Calculated properties

We ran r²SCAN on a film of TaTe2 on SiGe(110) and found that its interface energy is 0.96 J/m². We ran r²SCAN on a film of Eu on AlGaSb2(001) and found that its interface energy is -2.82 J/m². We ran r²SCAN on YH2 on ZnS(001) and found that its interface energy is -1.03 J/m². When YPt2 on c-BN(001) is calculated with r²SCAN, the interface energy is 3.17 J/m². We ran r²SCAN on a film of Sc3Si5 on SiGe(110) and found that its interface energy is 0.894 J/m². We ran r²SCAN on a film of WSi2 on AlGaAs2(110) and found that its interface energy is 1.96 J/m². We ran r²SCAN on a film of Ni2Si on Si(110) and found that its interface energy is 1.03 J/m². When a film of Pt on InP(110) is calculated with r²SCAN, the interface energy is -1.20 J/m². When HfSi2 on Si(001), with segregated Al is calculated with r²SCAN, the interface energy is 1.10 J/m². We ran r²SCAN on a film of Gd3Si5 on ZnO(0001) and found that its interface energy is -2.95 J/m². We ran r²SCAN on a film of HfSi on Si(111), with interfacial Ca and found that its interface energy is 0.73 J/m². We ran r²SCAN on AuIn2 on H-terminated diamond(111) and found that its interface energy is -0.44 J/m². When a film of PdGa on GaN(10-10) is calculated with r²SCAN, the interface energy is 1.64 J/m². When a film of MoAl5 on AlAs(001) is calculated with r²SCAN, the interface energy is 1.28 J/m². We ran r²SCAN on CaAl2 on AlGaN2(10-10) and found that its interface energy is 1.16 J/m². We ran r²SCAN on Pd3Sn on InGaAs2(110) and found that its interface energy is 0.46 J/m². When a film of HfSi on CdTe(001) is calculated with r²SCAN, the interface energy is 0.680 J/m². We ran r²SCAN on a film of CuAl on InGaAs2(110) and found that its interface energy is 0.96 J/m². When VRh on CdZnTe2(110) is calculated with r²SCAN, the interface energy is 0.99 J/m². We ran r²SCAN on a film of WC on Cd2SeTe(001) and found that its interface energy is 2.66 J/m². We ran r²SCAN on a film of ZrSi2 on H-terminated diamond(001) and found that its interface energy is 1.90 J/m². We ran r²SCAN on a film of LaPt2 on SiGe(001) and found that its interface energy is -0.38 J/m². When a film of Re2P on SiGe(001) is calculated with r²SCAN, the interface energy is 1.44 J/m². When a film of HfN on GaSb(110) is calculated with r²SCAN, the interface energy is 1.13 J/m². We ran r²SCAN on a film of YCu2 on ZnO(000-1) and found that its interface energy is -2.82 J/m². We ran r²SCAN on a film of Ti3Au on SiGe(110) and found that its interface energy is -0.04 J/m². We ran r²SCAN on a film of Ru2Si on ZnSe(110) and found that its interface energy is 1.02 J/m². We ran r²SCAN on YRh on GaN(0001) and found that its interface energy is 1.03 J/m². When a film of ScAl3 on 3C-SiC(001) is calculated with r²SCAN, the interface energy is 1.84 J/m². We ran r²SCAN on a film of ScGe on InAlAs2(001) and found that its interface energy is 0.05 J/m². We ran r²SCAN on CrP2 on InGaP2(110) and found that its interface energy is 1.15 J/m². When a film of Zr5Ge3 on Ge(110) is calculated with r²SCAN, the interface energy is 0.721 J/m².